Formula & Space group & Theory & Remark & Result \\
\hline
GaMoO2 & P2/c & DFT-r2SCAN & - & total magnetic moment 0.00 μB/formula unit \\
Sr2RuTaO6 & P4/mmm & SCAN & - & total spin moment 1.05 μB/formula unit \\
Ba2NiIrO6 & Fm-3m & r2SCAN+U & - & magnetic moment 0.00 μB per formula unit \\
Ca2Ir2Si & C2/c & r2SCAN+rVV10 & - & net magnetic moment per formula unit 0.00 μB \\
CsUO3Cl & P21/m & DFT-r2SCAN & - & total spin moment per formula unit 0.00 μB \\
Li3Cr5O8 & Pm & r2SCAN+U & - & net magnetic moment per formula unit 3.00 μB \\
ZnSi6P2 & I41/amd & DFT-r2SCAN & - & magnetic moment 0.00 μB/formula unit \\
half-Heusler CaAuBi & - & r2SCANh & - & net moment per formula unit 0.00 μB \\
Na3MnSc3Se8 & R-3m & DFT-r2SCAN & - & total magnetic moment per formula unit 0.00 μB \\
CaYAlGeO6 & Pc & DFT-r2SCAN & - & total magnetic moment 0.00 μB per formula unit \\
Na2CrF4 & P21/c & r2SCAN+U & the magnetic order is undecided & net magnetic moment 4.00 μB/formula unit \\
K2AuZn & R3m & rev-vdW-DF2 & - & total magnetic moment 0.00 μB/formula unit \\
MgB7 & Amm2 & DFT-r2SCAN & - & magnetic moment 0.00 μB per formula unit \\
Sr7ZnMn16F48 & P-31m & DFT-HSE06 & - & magnetic moment per formula unit 0.00 μB \\
orthorhombic LiGaS2 & - & DFT-HSE06 & - & net moment 0.00 μB per formula unit \\
double perovskite Ba2MnWO6 & - & DFT-r2SCAN & - & total magnetic moment 0.00 μB per formula unit \\
Cu5Zn4Si & I4/mmm & DFT-r2SCAN & - & magnetic moment 0.00 μB per formula unit \\
Mo7Co & Im-3m & r2SCAN-L & another spin order may be lower & total magnetic moment 2.28 μB per formula unit \\
Li2TlPS4 & I-42m & r2SCAN+rVV10 & - & total spin moment per formula unit 0.00 μB \\
Fe2HfAl & Fm-3m & DFT-r2SCAN & - & net moment 0.00 μB per formula unit \\
ErCo2Zn2C & P4/mmm & DFT-r2SCAN & 4f moments left out & total magnetic moment 0.00 μB per formula unit \\
LuMo6Se8 Chevrel phase & - & DFT-r2SCAN & - & net magnetic moment per formula unit 0.00 μB \\
LaFe2 & Fd-3m & mTASK & - & magnetic moment 4.25 μB/formula unit \\
BaAg2CuF8 & I-4 & MS-PBEl & - & magnetic moment 0.93 μB per formula unit \\
LuBiO4 & I-4m2 & r2SCAN+rVV10 & - & total spin moment 0.00 μB per formula unit \\
Li3FeO4 & Cmmm & DFT-r2SCAN & - & total magnetic moment 0.00 μB per formula unit \\
BiCuF6 & C2/m & r2SCAN+rVV10 & - & magnetic moment per formula unit 0.00 μB \\
FePtNi & P3m1 & DFT-r2SCAN & another spin order may be lower & magnetic moment 3.96 μB per formula unit \\
Mn3Ni2PdAs3 & I-4m2 & DFT-r2SCAN & - & total magnetic moment per formula unit 12.22 μB \\
Ga2SeS2 & R3m & r2SCAN+rVV10 & - & total magnetic moment per formula unit 0.00 μB \\
AgFeOF2 & Imma & DFT-r2SCAN & - & net magnetic moment 0.00 μB per formula unit \\
Cs2Cu3ZrF12 & R-3m & r2SCAN+U & - & total spin moment 1.00 μB per formula unit \\